Computed values

At the MACE-MPA-0 (machine-learned potential) level, ScN [P42/mnm, tetragonal] (remark: doubtful: the cell is unstable against strain in DFT) shows an elastic constant C11 of 72.41 GPa, an elastic constant C12 of 125.5 GPa, an elastic constant C13 of 120.9 GPa, an elastic constant C33 of 201.5 GPa and an elastic constant C44 of 58.19 GPa.

According to r2SCAN, GdLuHg2 [P4/mmm] has a D(EF) of 0.75 per eV per atom.

According to mBEEF, TiAl2 [Cmmm] has a mean density of states in a window of roughly ±0.2 eV centred on EF of 0.400 states/eV per atom.

At the r2SCAN level, NiAu2Zn [P4mm] shows a mean imaginary dielectric constant ε₂ due to interband transitions at wavelengths of 800 to 2500 nm of 30.

According to r²SCAN+rVV10, GeIrF8 [C2/c, monoclinic] has a formation enthalpy of -2.08 eV atom⁻¹.

According to HSE06, Mg2Al3TiS8 [R-3m] has a largest sphere-integrated Ti moment magnitude of 0.80 μ_B.

At the r²SCAN+rVV10 level, Ba4As2P [I-42d, tetragonal] shows a per-atom electron population of the occupied P(3p) states of 4.8 and an EF-referenced center of mass of the occupied P 3p partial DOS of -0.71 eV.

According to r2SCAN, cubic Ho2O3 has a phonon free energy at 50 K of 57 meV per atom, a phonon free energy at 100 K of 55 meV per atom, a phonon free energy at 200 K of 45 meV per atom, a phonon free energy at 298 K of 26 meV per atom, a phonon free energy at 600 K of -69 meV per atom and a phonon free energy at 1000 K of -253 meV per atom.